First-principles data

trigonal copper gallium oxide (CuGaO2) [P3m1, no. 156]; PBE+D3(BJ); volume of the conventional unit cell: 141.1 Å³; number of formula units Z: 3
tetragonal ZrAgSn2 intermetallic [P4/mmm, no. 123]; DFT-HSE06; unit cell volume (4 atoms): 85.43 Å³
tetragonal MnLiPO4 [I-4, no. 82]; revPBE; unit-cell volume (Z = 2): 186.5 Å³
orthorhombic Sr2RhCuAl4 intermetallic [Amm2, no. 38]; DFT-r2SCAN; unit cell volume: 348.5 Å³; number of formula units Z: 2
orthorhombic TiSiO4 [Pmn2_1, no. 31]; DFT-PBE; conventional cell volume (12 atoms): 112.9 Å³
Li2ThGeSe2S2 [P2/m]; DFT (LDA); cell volume V (8 atoms): 167.8 Å³; volume per atom: 20.97 Å³
tetragonal CuTiGeAs [P4/nmm, no. 129]; DFT-PBE; unit cell volume: 123.5 Å³; number of formula units Z: 2
tetragonal indium manganese phosphide (InMnP) [P4/nmm, no. 129]; DFT (LDA); unit-cell volume (6 atoms): 90.10 Å³; volume per atom: 15.02 Å³